{"compound": "NaYPb2O6", "space_group": "P4/mmm", "method": "SevenNet-l3i5 (machine-learned potential)", "unit-cell volume (Z = 1) [Å³]": 149.9}
{"compound": "tetragonal Pb2ZrTiO6", "space_group": "P4/mmm, tetragonal", "method": "MACE-MPA-0 (machine-learned potential)", "unit-cell volume (10 atoms) [Å³]": 137.8, "volume per atom [Å³]": 13.78}
{"compound": "orthorhombic VAl", "space_group": "Cmmm, orthorhombic", "method": "r2SCAN+SOC", "unit-cell volume (4 atoms) [Å³]": 56.13}
{"compound": "hexagonal Y8Fe", "space_group": "P-62m, hexagonal", "method": "GGA-PBEsol", "unit-cell volume [Å³]": 251.4, "number of formula units Z": 1}
{"compound": "rutile-type MoO2", "method": "PET-MAD-S 1.6 (machine-learned potential)", "unit-cell volume (Z = 2) [Å³]": 65.64}
{"compound": "Zr2ZnIn", "space_group": "P4/mmm", "method": "GGA-PBEsol", "unit-cell volume [Å³]": 77.87, "number of atoms in the cell": 4}
{"compound": "CaAl2TiO6", "space_group": "R32", "method": "r²SCAN", "unit-cell volume (hexagonal axes, 30 atoms) [Å³]": 288.8}
{"compound": "orthorhombic Sn2GeSiO8", "space_group": "Cmmm, orthorhombic", "method": "r²SCAN", "unit-cell volume [Å³]": 246.9, "number of formula units Z": 2}
{"compound": "diamond-cubic Ge", "space_group": "Fd-3m, cubic", "method": "LAK", "unit-cell volume [Å³]": 194.3, "number of atoms in the cell": 8, "volume per atom [Å³]": 24.29}
{"compound": "orthorhombic AgInSbS4", "space_group": "Imma, orthorhombic", "method": "r2SCAN+D3(BJ)", "unit-cell volume [Å³]": 638.8, "number of atoms in the cell": 28}
{"compound": "rhombohedral Ba3Ir2O9", "space_group": "R-3m, rhombohedral", "method": "r²SCAN", "unit-cell volume (hexagonal axes, Z = 3) [Å³]": 587.2}
{"compound": "tetragonal S2Br2", "space_group": "I-4, tetragonal", "method": "r2SCAN+D4", "unit-cell volume (32 atoms) [Å³]": 1113}